Computed values

[DFT-HSE06] monoclinic Ca₃Ga₂P₄ (space group C2/c, monoclinic), gallium-on-phosphorus antisite defect (GaP), site (0.11, 0.33, 0.48), multiplicity 8, Wyckoff letter f: transition level above valence band (+2/+1) = 0.10 eV, transition level below conduction band (+2/+1) = 1.58 eV, transition level above valence band (+1/0) = 0.23 eV, transition level below conduction band (+1/0) = 1.45 eV, transition level above valence band (0/-1) = 0.56 eV, transition level below conduction band (0/-1) = 1.13 eV
[r2SCAN with HSE06 band edges] alpha-FSY (space group P4/nmm, tetragonal), yttrium-site europium (EuY): transition level above valence band (0/-1) = 1.53 eV, transition level below conduction band (0/-1) = 0.75 eV
[DFT-HSE06] β-O₇Si₂Y₂, yttrium-site nickel (NiY): transition level above valence band (0/-1) = 0.86 eV, transition level below conduction band (0/-1) = 5.73 eV, transition level above valence band (-1/-2) = 5.53 eV, transition level below conduction band (-1/-2) = 1.06 eV
[r2SCAN with HSE06 band edges] RuSbS (space group P21/c), Sb vacancy: transition level above valence band (0/-1) = 0.55 eV, transition level below conduction band (0/-1) = 0.99 eV, transition level above valence band (-1/-2) = 1.07 eV, transition level below conduction band (-1/-2) = 0.47 eV
[r2SCAN with HSE06 band edges] triclinic As₄FeSi₄ (space group P1, triclinic), arsenic-site tin (SnAs), Wyck. 1a, frac. coords. 0.33 0.23 0.77: transition level above valence band (0/-1) = 0.95 eV, transition level below conduction band (0/-1) = 0.79 eV
[r2SCAN+rVV10 with HSE06 band edges] monoclinic As₃PSn₂Zn₂ (space group C2, monoclinic), tin-on-zinc antisite defect (SnZn): transition level above valence band (+2/+1) = 0.95 eV, transition level below conduction band (+2/+1) = 0.02 eV, transition level above valence band (+1/0) = 0.96 eV, transition level below conduction band (+1/0) = 0.00 eV
[DFT-HSE06] monoclinic O₁₁Se₂V₂ (space group C2/c, monoclinic), vanadium-site silicon (Si(V)): transition level above valence band (0/-1) = 3.22 eV, transition level below conduction band (0/-1) = 0.52 eV
[DFT-HSE06] La–O glass (40 at.% La and 60 at.% O), interstitial copper (Cuᵢ), averaged over sites (remark: this method failed its lab check; a learned potential made the glass): transition level above valence band (0/-1) = 3.62 eV, transition level below conduction band (0/-1) = 1.12 eV, transition level above valence band (+1/-1) = 3.85 eV, transition level below conduction band (+1/-1) = 0.89 eV
[DFT-HSE06] rhombohedral ordered Mg₀.₅Zn₀.₅O (space group R-3m, rhombohedral), interstitial hydrogen (Hᵢ): transition level above valence band (+1/-1) = 4.27 eV, transition level below conduction band (+1/-1) = 0.20 eV
[DFT-HSE06] rhombohedral N₂O₂Pt (space group R-3m, rhombohedral), vacancy on the oxygen sublattice (VO): transition level above valence band (0/-1) = 2.12 eV, transition level below conduction band (0/-1) = 1.23 eV, transition level above valence band (-1/-2) = 3.19 eV, transition level below conduction band (-1/-2) = 0.16 eV
[r2SCAN with HSE06 band edges] 2H-AlN, vacancy on the nitrogen sublattice (VN): transition level above valence band (+3/+2) = 0.85 eV, transition level below conduction band (+3/+2) = 4.75 eV, transition level above valence band (+2/+1) = 1.05 eV, transition level below conduction band (+2/+1) = 4.55 eV, transition level above valence band (+1/0) = 4.27 eV, transition level below conduction band (+1/0) = 1.33 eV
[DFT-HSE06] monoclinic ClDyMoO₄ (space group C2/m, monoclinic), molybdenum-site manganese (MnMo) (remark: further charges may be stable; 4f levels left out): transition level above valence band (+1/0) = 0.21 eV, transition level below conduction band (+1/0) = 3.59 eV, transition level above valence band (0/-1) = 1.13 eV, transition level below conduction band (0/-1) = 2.67 eV, transition level above valence band (-1/-2) = 2.95 eV, transition level below conduction band (-1/-2) = 0.85 eV
[r2SCAN+rVV10 with HSE06 band edges] rhombohedral CdHgSSe (space group R3m, rhombohedral), vacancy on the selenium sublattice (VSe) (remark: further charges may be stable): transition level above valence band (+2/0) = 0.38 eV, transition level below conduction band (+2/0) = 0.31 eV
[r2SCAN with HSE06 band edges] OsSbSe (space group P21/c), Sb vacancy: transition level above valence band (-1/-2) = 1.18 eV, transition level below conduction band (-1/-2) = 0.61 eV, transition level above valence band (-2/-3) = 1.46 eV, transition level below conduction band (-2/-3) = 0.33 eV
[DFT-HSE06] monoclinic ZrO2 (space group P21/c), N on O's site next to Ti on Zr's site (remark: N_O–Ti_Zr(+5) may not be converged): transition level above valence band (+5/+4) = 1.03 eV, transition level below conduction band (+5/+4) = 4.17 eV
[DD-RSH-CAM] orthorhombic Cd₂MgSSe₂ (space group Cmc2₁, orthorhombic), cadmium-site indium (InCd) (remark: further charges may be stable): transition level above valence band (+1/0) = 3.10 eV, transition level below conduction band (+1/0) = 0.04 eV
[PBE0] monoclinic GaInO₄Zn (space group P2/m, monoclinic), complex formed by a zinc-on-gallium antisite defect and a vacancy on the gallium sublattice (ZnGa–VGa), modeled as an ordered alloy (remark: Zn_Ga–v_Ga(+1) can rearrange into a lower defect; the host may rearrange around Zn_Ga–v_Ga(+1); the host may rearrange around Zn_Ga–v_Ga(0)): transition level above valence band (+1/0) = 0.79 eV
[DD-RSH-CAM] chalcopyrite GaAs₀.₅P₀.₅, interstitial hydrogen (Hᵢ): transition level above valence band (+1/-1) = 1.16 eV, transition level below conduction band (+1/-1) = 0.97 eV
[r2SCAN with HSE06 band edges] huntite-type B₄Ga₃NdO₁₂, oxygen-site nitrogen (NO), Wyckoff 9e, x = 0.59, y = 0, z = 0.5 (remark: further charges may be stable; 4f levels left out): transition level above valence band (0/-1) = 2.35 eV, transition level below conduction band (0/-1) = 4.30 eV
[DFT-HSE06] orthorhombic BiIO₄ (space group Pca2₁, orthorhombic), interstitial hydrogen (Hᵢ): transition level above valence band (+1/-1) = 2.45 eV, transition level below conduction band (+1/-1) = 1.09 eV
[DFT-HSE06] monoclinic Cu₂HgSeSiTe₃ (space group Cm, monoclinic), vacancy on the selenium sublattice (VSe): transition level above valence band (0/-1) = 0.67 eV, transition level below conduction band (0/-1) = 0.04 eV
[DFT-HSE06] monoclinic AlNbO₄, niobium-on-aluminum antisite defect (NbAl): transition level above valence band (+2/+1) = 3.61 eV, transition level below conduction band (+2/+1) = 1.51 eV
[DD-RSH-CAM] Nb3Sb2Te5 (space group I-43m), Te vacancy, site 8c at 0.34 0.34 0.34: transition level above valence band (-1/-2) = 0.92 eV, transition level below conduction band (-1/-2) = 0.18 eV, transition level above valence band (-2/-3) = 1.03 eV, transition level below conduction band (-2/-3) = 0.07 eV
[DFT-HSE06] monoclinic BiI₅Sr₄ (space group C2/m, monoclinic), bismuth-site oxygen (OBi): transition level above valence band (+1/0) = 0.88 eV, transition level below conduction band (+1/0) = 1.10 eV, transition level above valence band (0/-1) = 1.81 eV, transition level below conduction band (0/-1) = 0.17 eV